DFT results

| compound | space group | theory | remark | result |
|---|---|---|---|---|
| HfS₃ | P2₁/m, monoclinic | HSE06+D3 | - | M_tot per f.u. 0.00 Bohr magnetons |
| MgPt4Ni2Pd2 | Imm2 | TM | another spin order may be lower | net moment 2.40 μB/formula unit |
| RaBa₃Ce₄As₈ | R3̄m, rhombohedral | r2SCAN+rVV10 | - | net moment 0.00 μB/formula unit |
| CrPtSe₄ | P2/m, monoclinic | r2SCAN | another spin order may be lower | magnetic moment per formula unit 2.66 μB |
| (NH₄)₇Cu(NH₃)(IO₄)₈ | P1, triclinic | HSE06+D3 | - | magnetic moment 0.00 μB/formula unit |
| KLiTe | P4/nmm, tetragonal | r2SCAN | - | magnetic moment 0.00 μB per formula unit |
| Li₂C₂ | Immm, orthorhombic | r2SCAN+rVV10 | - | total magnetic moment 0.00 μB per formula unit |
| La₅C₂Br₉ | P1̄, triclinic | r2SCAN | - | total spin moment 0.00 μB/formula unit |
| VPO₄·H₂O | C2/c, monoclinic | r2SCAN+U | - | magnetic moment 2.00 μB per formula unit |
| Mg₃Al₃B₁₀O | R3m, rhombohedral | r2SCAN | - | net magnetic moment 0.00 μB per formula unit |
| TlBF₄ | I4₁/amd, tetragonal | r2SCAN | - | magnetic moment 0.00 μB per formula unit |
| Li₃Ga₂ | R3̄m, rhombohedral | r2SCAN+rVV10 | - | magnetic moment 0.00 μB/formula unit |
| Mn3Cl2 | R-3m | r2SCAN+rVV10 | - | M_tot per f.u. 5.0 Bohr magnetons |
| TlBe₂F₅ | P31m, trigonal | r2SCAN+rVV10 | - | net magnetic moment 0.00 μB/formula unit |
| Ba2CoO3 | Immm | r2SCAN+rVV10 | - | net magnetic moment 0.00 μB/formula unit |
| Ca₂AuN | Cmcm, orthorhombic | r2SCAN+rVV10 | - | total spin moment per formula unit 0.00 μB |
| Na₂MgF₄ | I4/mmm, tetragonal | r2SCAN | - | net moment per formula unit 0.00 μB |
| Cu₃MgO₄ | Pmm2, orthorhombic | r2SCAN+U | - | total magnetic moment per formula unit 0.00 μB |
| Ti₂NbO₃ | P4/mmm, tetragonal | r2SCAN | the magnetic order is undecided | total magnetic moment 0.27 μB per formula unit |
| FeTaTe3 | P21/m | LDA | other calculations of this phase find no net moment | total spin moment 1.97 μB/formula unit |
| YGa3 | P63/mmc | r2SCAN | - | magnetic moment 0.00 μB per formula unit |
| InGaAlVAs₄ | Pm, monoclinic | r2SCAN+D3(BJ) | another spin order may be lower | total spin moment per formula unit 2.0 μB |
| BaMnF₄ | Cmc2₁, orthorhombic | LDA+U | not the ground state | magnetic moment 5.00 μB/formula unit |
| double perovskite LiLa₂MoO₆ | - | r2SCAN+U | - | magnetic moment 1.0 μB per formula unit |
| MgCd3Te4 | Amm2 | r2SCAN+rVV10 | - | magnetic moment 0.00 μB/formula unit |
| Na₉Ir₂O₉ | P1̄, triclinic | r2SCAN | - | total magnetic moment per formula unit 0.00 μB |
| full-Heusler Ru₂TaGa | - | r2SCAN+rVV10 | - | M_tot per f.u. 0.00 Bohr magnetons |
| Na₄IBr₃ | Pm3̄m, cubic | r2SCAN | - | total magnetic moment per formula unit 0.00 μB |
| GeSi₂S₆ | Fdd2, orthorhombic | r2SCAN+rVV10 | - | net moment 0.00 μB/formula unit |
| CeY4S7 | Cm | r2SCAN | the magnetic order is undecided | magnetic moment 1.08 μB per formula unit |
| siderite (FeCO₃) | - | RPBE | in its own antiferromagnetic order | total spin moment 0.00 μB per formula unit |
| AgVO₃ | R3c, rhombohedral | r2SCAN | - | magnetic moment 0.00 μB per formula unit |